Calculated properties

LiRu2O4 (Pnma)
functional: r2SCAN
largest spin moment within a sphere: 0.43 μB
best other order less best altermagnet: -11 meV per magnetic atom

zircon-type YbAsO4
functional: HSE06
electronic permittivity: 3.29
refractive index: 1.81
birefringence: 0.121
reflectance below the gap: 0.083
electronic polarisability: 7.86 Å³ per formula unit